chalcopyrite copper gallium sulfide by r²SCAN → slope of E_g(T) at T = 300 K -0.32 meV/K, energy gap shift due to zero-point motion -97 meV, band-gap renormalisation ΔE_g at T = 300 K -149 meV, thermal shift of the energy gap on going from 0 to 300 K -52 meV, mean optical dielectric constant 7.40 [expt.: electronic permittivity 6.15 (298 K)]
MgHfPtZn (F-43m), at 15 GPa by LAK → volume per atom 16 Å³/atom
Mg2B24C (P-4n2), at T = 600 K by r²SCAN → median mean free path of heat-carrying phonons 9.9 nm, median group velocity of heat-carrying phonons 5.8 km s⁻¹, median τ_ph (heat carriers) 1.9 ps
TiCuP2 (P4/nmm) by r²SCAN → average partial charge on titanium by Bader partitioning 1.52 e, average partial charge on copper by Bader partitioning 0.20 e, average partial charge on phosphorus by Bader partitioning -0.86 e
CdCl2/Cu2WS4 bilayer by r2SCAN+rVV10 with HSE06 band edges (remark: this method failed a lab check: barrier for holes) → valence band step from CdCl2 to Cu2WS4 2.56 eV
Gd2O2(SeO4) (I-42m) by r²SCAN → main component V_zz of the EFG tensor at Gd -20.7 ×10²¹ V/m², η of the EFG at Gd 0.15, Gd quadrupolar coupling constant C_Q (absolute value) 636 MHz, highest zero-field quadrupole resonance frequency of the Gd nuclei 319 MHz, main component V_zz of the EFG tensor at Se -1.38 ×10²¹ V/m², η of the EFG at Se 0.00
K3Nd2YSe6 (C2/m) by r2SCAN+rVV10 → electron DOS effective mass 1.4 mₑ, N_C (300 K) 4e+19 cm^-3, splitting between the lowest and second-lowest conduction bands 0.35 eV, effective mass of holes 0.74 mₑ, valence band DOS mass 1.4 mₑ, effective valence band density of states (300 K) 4.1e+19 cm^-3
TaO(AsO4) (P4/n), at 300 K by r²SCAN → 3rd-order/2nd-order force ratio in percent for thermal displacements with classical statistics 14, percentage contribution of four-phonon processes to the scattering of heat-carrying phonons 5, percentage of lattice thermal conductivity from wave-like tunnelling 3